Calculated properties

Al6P5As [P-4m2, No. 115] by DFT-HSE06 -> theoretical band gap 2.14 eV
C12H9BrN4O [P-1, No. 2] by r2SCAN+rVV10 -> energy above hull 319 meV/atom, cohesive energy 5.08 eV/atom, density 1.83 g/cm³
CuNiF5 [Immm] by r2SCAN+U -> largest spin moment within a sphere 1.68 μB
Rb2GeSe3 [C2/m, No. 12] by r2SCAN+rVV10 -> field gradient Vzz (Ge) -8.04 ×10²¹ V/m², field gradient's asymmetry (Ge) 0.72, quadrupole coupling size (Ge) 38.1 MHz, highest NQR line (Ge) 6.07 MHz